- MnCr<sub>2</sub>V<sub>3</sub>P<sub>6</sub>O<sub>24</sub> [P1]: r2SCAN+U magnetic moment per atom 0.0 μB per atom